Calculations on Pd2CuNa6O6 (space group Cmmm) with a learned potential, which relaxed it where DFT didn't yield a volume from machine-learning force field relaxation without DFT refinement of 13.00 Å³/atom, an energy of formation from structural optimisation using only a machine-learning force field of -1.222 eV atom⁻¹ and an energy above hull (E_hull) from relaxation with only a machine learning interatomic potential of 37 meV atom⁻¹.
With a learned potential, which relaxed it where DFT didn't, we obtain for Sn2Hf2N (space group P-3m1) a volume from machine-learning force field relaxation without DFT refinement of 19.50 Å³/atom, an energy of formation from structural optimisation using only a machine-learning force field of -0.799 eV atom⁻¹ and an energy above hull (E_hull) from relaxation with only a machine learning interatomic potential of 199 meV atom⁻¹.
With a learned potential, which relaxed it where DFT didn't, we obtain for BeB2O4 (space group R3c) a volume from machine-learning force field relaxation without DFT refinement of 9.35 Å³/atom, an energy of formation from structural optimisation using only a machine-learning force field of -2.765 eV atom⁻¹ and an energy above hull (E_hull) from relaxation with only a machine learning interatomic potential of 65 meV atom⁻¹.
With a learned potential, which relaxed it where DFT didn't, we obtain for YIr3BeSi (space group P-6m2) a volume from machine-learning force field relaxation without DFT refinement of 15.10 Å³/atom, an energy of formation from structural optimisation using only a machine-learning force field of -0.840 eV atom⁻¹ and an energy above hull (E_hull) from relaxation with only a machine learning interatomic potential of 25 meV atom⁻¹.
Calculations on ThHfAs (space group P4/nmm) with the learned potential PET-MAD, at its own relaxed structure and not DFT's yield a volume from machine-learning force field relaxation without DFT refinement of 23.45 Å³/atom, an energy of formation from structural optimisation using only a machine-learning force field of -0.957 eV atom⁻¹ and an energy above hull (E_hull) from relaxation with only a machine learning interatomic potential of 99 meV atom⁻¹.
Calculations on BeTiC (space group P-6m2) with a learned potential, which relaxed it where DFT didn't yield a volume from machine-learning force field relaxation without DFT refinement of 8.58 Å³/atom, an energy of formation from structural optimisation using only a machine-learning force field of -0.643 eV atom⁻¹ and an energy above hull (E_hull) from relaxation with only a machine learning interatomic potential of -8 meV atom⁻¹.
With the learned potential PET-OMATPES, at its own relaxed structure and not DFT's, we obtain for Mn2Na3O5 (space group F222) a volume from machine-learning force field relaxation without DFT refinement of 11.82 Å³/atom, an energy of formation from structural optimisation using only a machine-learning force field of -1.869 eV atom⁻¹ and an energy above hull (E_hull) from relaxation with only a machine learning interatomic potential of 173 meV atom⁻¹.
Calculations on TaSe2 (tantalum diselenide) (space group I4/m) with a learned potential, which relaxed it where DFT didn't yield a volume from machine-learning force field relaxation without DFT refinement of 23.93 Å³/atom, an energy of formation from structural optimisation using only a machine-learning force field of -0.805 eV atom⁻¹ and an energy above hull (E_hull) from relaxation with only a machine learning interatomic potential of 147 meV atom⁻¹.
Calculations on Na2Ba2GdBi3 (space group I4cm) with the learned potential PET-OMATPES, at its own relaxed structure and not DFT's yield a volume from machine-learning force field relaxation without DFT refinement of 35.33 Å³/atom, an energy of formation from structural optimisation using only a machine-learning force field of -0.844 eV atom⁻¹ and an energy above hull (E_hull) from relaxation with only a machine learning interatomic potential of 180 meV atom⁻¹.
Calculations on YPt4Ge12 (space group Im-3) with a learned potential, which relaxed it where DFT didn't yield a volume from machine-learning force field relaxation without DFT refinement of 18.56 Å³/atom, an energy of formation from structural optimisation using only a machine-learning force field of -0.336 eV atom⁻¹ and an energy above hull (E_hull) from relaxation with only a machine learning interatomic potential of 60 meV atom⁻¹.
Calculations on CsCuSe (space group P4/nmm) with the learned potential PET-MAD, at its own relaxed structure and not DFT's yield a volume from machine-learning force field relaxation without DFT refinement of 27.16 Å³/atom, an energy of formation from structural optimisation using only a machine-learning force field of -0.685 eV atom⁻¹ and an energy above hull (E_hull) from relaxation with only a machine learning interatomic potential of 175 meV atom⁻¹.
With the learned potential PET-OMATPES, at its own relaxed structure and not DFT's, we obtain for YCoC4 (space group I41/amd) a volume from machine-learning force field relaxation without DFT refinement of 11.56 Å³/atom, an energy of formation from structural optimisation using only a machine-learning force field of 0.097 eV atom⁻¹ and an energy above hull (E_hull) from relaxation with only a machine learning interatomic potential of 372 meV atom⁻¹.
With a learned potential, which relaxed it where DFT didn't, we obtain for V2Cs2O5 (space group I213) a volume from machine-learning force field relaxation without DFT refinement of 20.16 Å³/atom, an energy of formation from structural optimisation using only a machine-learning force field of -2.308 eV atom⁻¹ and an energy above hull (E_hull) from relaxation with only a machine learning interatomic potential of 148 meV atom⁻¹.
With a learned potential, which relaxed it where DFT didn't, we obtain for La3Ru2C2Br2 (space group Immm) a volume from machine-learning force field relaxation without DFT refinement of 22.01 Å³/atom, an energy of formation from structural optimisation using only a machine-learning force field of -0.806 eV atom⁻¹ and an energy above hull (E_hull) from relaxation with only a machine learning interatomic potential of 137 meV atom⁻¹.
With a learned potential, which relaxed it where DFT didn't, we obtain for Ti2W5Co (space group P4/mmm) a volume from machine-learning force field relaxation without DFT refinement of 15.25 Å³/atom, an energy of formation from structural optimisation using only a machine-learning force field of -0.094 eV atom⁻¹ and an energy above hull (E_hull) from relaxation with only a machine learning interatomic potential of 36 meV atom⁻¹.
Calculations on Pt2SrB2C (space group I4/mmm) with a learned potential, which relaxed it where DFT didn't yield a volume from machine-learning force field relaxation without DFT refinement of 13.25 Å³/atom, an energy of formation from structural optimisation using only a machine-learning force field of -0.481 eV atom⁻¹ and an energy above hull (E_hull) from relaxation with only a machine learning interatomic potential of 46 meV atom⁻¹.
Calculations on IrLa2O6 (space group P2/c) with a learned potential, which relaxed it where DFT didn't yield a volume from machine-learning force field relaxation without DFT refinement of 14.56 Å³/atom, an energy of formation from structural optimisation using only a machine-learning force field of -2.387 eV atom⁻¹ and an energy above hull (E_hull) from relaxation with only a machine learning interatomic potential of 78 meV atom⁻¹.
With a learned potential, which relaxed it where DFT didn't, we obtain for Cu2Y2Ca (space group Cmcm) a volume from machine-learning force field relaxation without DFT refinement of 26.15 Å³/atom, an energy of formation from structural optimisation using only a machine-learning force field of -0.125 eV atom⁻¹ and an energy above hull (E_hull) from relaxation with only a machine learning interatomic potential of 68 meV atom⁻¹.